r2SCAN predicts that intermetallic Ni₃Ir₂Zn₂ (C2/m) has a net moment m per formula unit of 2.29 Bohr magnetons.
r2SCAN+rVV10 gives Cs2TlBaBr6 (P21/c) a magnetic moment of 0.00 μB per formula unit.
PBEsol gives CeScSi-type GdTiGe a magnetic moment per formula unit of 8.57 μB.
PBE gives Li2MnCoAs2 (P-4m2) (remark: doubtful; another spin order may be lower) a net magnetic moment of 1.52 μB/formula unit.
r2SCAN+U+rVV10 predicts that RbTiCl₄ (rubidium titanium chloride) (Cmcm) has a magnetic moment of 0.00 μB/formula unit.
WC gives LaCo₂SbAs (Fmm2) (remark: another spin order may be lower) a net moment m per formula unit of 1.72 Bohr magnetons.
r2SCAN+D4 gives K₃GdF₆ (potassium gadolinium fluoride) (P2₁/c) a net moment per formula unit of 7.0 μB.
r2SCAN predicts that HfZr₂TiMo₂O₁₂ (P1) (remark: another spin order may be lower) has a total magnetic moment of 4.00 μB/formula unit.
r2SCAN predicts that Rb₄TeO₅ (P1̄) has a net magnetic moment of 0.00 μB per formula unit.
r2SCAN predicts that intermetallic MnFeCo₂Ni (Fmm2) (remark: another spin order may be lower) has a magnetic moment of 9.8 μB per formula unit.
r2SCAN predicts that Hf₄CrGa₃N (hafnium chromium gallium nitride) (P3̄1m) has a net moment m per formula unit of 0.00 Bohr magnetons.
r2SCAN gives intermetallic BaAgAl₂ (R3̄m) a total magnetic moment per formula unit of 0.71 μB.